According to optB88-vdW, BaPtGaSnGe [Aem2] has a unit cell volume (Z = 4) of 490.5 Å³. At the PET-OMAD-S (machine-learned potential) level, TaWN2 [Imm2] shows a cell volume of 83.04 Å³, a number of formula units Z of 2 and a volume per atom of 10.38 Å³.